Crystal	Space group	Theory	Remark	Result
orthorhombic PtI₂	Cmce, no. 64	r2SCAN	-	decomposition energy (negative if stable) 29 meV per atom
orthorhombic Ni₃Fe₅	Cmmm, no. 65	r2SCAN	-	decomposition energy (negative if stable) 49 meV per atom; atomization energy per atom 4.70 eV/atom; density of states at the Fermi energy 0.63 per eV per atom
orthorhombic Mn₂SiO₆	Pnnm, no. 58	r2SCAN+U	-	decomposition energy (negative if stable) 66 meV per atom
cubic ReHf	Pm3̄m, no. 221	r2SCAN	with spin-orbit coupling	decomposition energy (negative if stable) 33 meV per atom
monoclinic Zr₅RbON₅	P2₁/m, no. 11	r2SCAN	-	decomposition energy (negative if stable) 34 meV per atom; density of states at the Fermi energy 0.10 per eV per atom
triclinic Ga₂Mg₃BaGe₂O₁₀Cl₂	P1̄, no. 2	HSE06	-	decomposition energy (negative if stable) 30 meV per atom
monoclinic GdNaGe₃₀Te₂₄Se₈	Cm, no. 8	r2SCAN+rVV10	with spin-orbit coupling	decomposition energy (negative if stable) 67 meV per atom
V2Si2O7	P-1	r2SCAN+U	-	decomposition energy (negative if stable) 45 meV per atom
tetragonal Sn₃O₄	P4₂/mbc, no. 135	r2SCAN	with spin-orbit coupling	decomposition energy (negative if stable) 42 meV per atom
orthorhombic CaB₂C₁₄	Cmm2, no. 35	r2SCAN	-	decomposition energy (negative if stable) 45 meV per atom
rhombohedral Pd₂Rh₃Fe₃	R3̄m, no. 166	r2SCAN	-	decomposition energy (negative if stable) 113 meV per atom; atomization energy per atom 4.90 eV/atom; density of states at the Fermi energy 0.81 per eV per atom
hexagonal Zn₃Cu₂Zr	P6/mmm, no. 191	r2SCAN	-	decomposition energy (negative if stable) 2 meV per atom; density of states at the Fermi energy 0.31 per eV per atom
ZrHgCd	Pnma	r2SCAN	-	decomposition energy (negative if stable) 24 meV per atom; density of states at the Fermi energy 0.54 per eV per atom